formula & symmetry & theory & remark & result \\
\hline
Ni3MnO4 & Cmmm & r2SCAN+U & - & cell volume (16 atoms) 153.0 Å³; volume per atom 9.560 Å³ \\
Ba2CaNbS6 & C2/m & DFT-PBEsol & - & cell volume 493.9 Å³; number of atoms in the cell 20 \\
GdSn3 & Pm-3m & DFT-PBEsol & not the ground state & cell volume (4 atoms) 100.4 Å³; volume per atom 25.10 Å³ \\
IrRh3Al12 & Imm2 & DFT-r2SCAN & - & cell volume (Z = 2) 485.9 Å³; volume per atom 15.18 Å³ \\
WCu3 & Pm-3m & SCAN & - & cell volume 50.73 Å³; number of formula units Z 1; volume per atom 12.68 Å³ \\
Ta4Ti2C3N3 & P-62m & DFT-PBEsol & - & cell volume (12 atoms) 128.0 Å³; volume per atom 10.67 Å³ \\
SrCaSn2O6 & P4/mmm & DFT-PBE & - & cell volume (10 atoms) 136.4 Å³ \\
Heusler TiCo2Sn & Fm-3m & DFT-r2SCAN & - & cell volume (Z = 4) 222.2 Å³ \\
Fe4Co & C2/m & DFT-PBEsol & - & cell volume (Z = 2) 109.8 Å³ \\
Nb3Rh & Pm-3n & DFT-r2SCAN & - & cell volume 136.6 Å³; number of formula units Z 2 \\
ZrTi3N4 & C2/m & DFT-PBEsol & - & cell volume 159.6 Å³; number of formula units Z 2; volume per atom 9.976 Å³ \\
C11H8Fe2O8S3 & P-1 & r2SCAN+rVV10 & - & cell volume 802.6 Å³; number of formula units Z 2 \\
Li6AgPdGa4Al6 & P-62m & DFT-HSE06 & - & cell volume 284.3 Å³; number of formula units Z 1 \\
Rb2SnO3 & Cmcm & HSE06+D3 & - & cell volume (Z = 4) 441.8 Å³; volume per atom 18.41 Å³ \\
1T-SnSe2 & P-3m1 & PET-OMat-S+D3(BJ) (machine-learned potential) & - & cell volume 77.13 Å³; number of atoms in the cell 3 \\
orthorhombic SrRuO3 & - & DFT-r2SCAN & - & cell volume (Z = 4) 250.4 Å³; volume per atom 12.52 Å³ \\